First-principles data

Formula; Symmetry; System; Method; Remark; Result
Bi4V2O11; Cm; F_O, site 4b, x/a = 0.32, y/b = 0.25, z/c = 0.71; r2SCAN with HSE06 band edges; "further charges may be stable; The perfect crystal gains by a distortion that a defect or a carrier set off in another calculation, so it is probably unstable at 0 K, and these numbers are for the undistorted form"; "number of singly occupied orbitals in the +1 charge state 0.00; number of singly occupied orbitals in the 0 charge state 1"
AgAlSeS; Cc; Si on Al's site; r2SCAN with HSE06 band edges; -; "number of singly occupied orbitals in the +1 charge state 0.00; number of singly occupied orbitals in the 0 charge state 1; number of singly occupied orbitals in the -1 charge state 0.00"
rocksalt SrO; Fm-3m; Ba_Sr; r2SCAN with HSE06 band edges; -; "number of singly occupied orbitals in the +1 charge state 1; number of singly occupied orbitals in the 0 charge state 0.00"
Ag4P2S7; C2/c; As_S, Wyckoff position 4e at (0, -0.0, 0.25); r2SCAN with HSE06 band edges; -; "number of singly occupied orbitals in the +1 charge state 0.00; number of singly occupied orbitals in the 0 charge state 1; number of singly occupied orbitals in the -1 charge state 0.00"
Rb2Bi2(SeO3)3F2; Cm; O_i; r2SCAN with HSE06 band edges; further charges may be stable; "number of singly occupied orbitals in the +1 charge state 1; number of singly occupied orbitals in the 0 charge state 0.00; number of singly occupied orbitals in the -2 charge state 0.00"
Li3P7; P2_12_12_1; C_P, 4a site at (0.03, 0.93, 0.23); r2SCAN with HSE06 band edges; -; "number of singly occupied orbitals in the +1 charge state 0.00; number of singly occupied orbitals in the 0 charge state 1; number of singly occupied orbitals in the -1 charge state 0.00"
KNa2YSi6O15; Imma; Zr on Y's site; r2SCAN with HSE06 band edges; further charges may be stable; "number of singly occupied orbitals in the +1 charge state 0.00; number of singly occupied orbitals in the 0 charge state 1"
Mg2HfO4; C2/m; O_i; r2SCAN with HSE06 band edges; further charges may be stable; "number of singly occupied orbitals in the +1 charge state 1; number of singly occupied orbitals in the 0 charge state 0.00; number of singly occupied orbitals in the -2 charge state 0.00"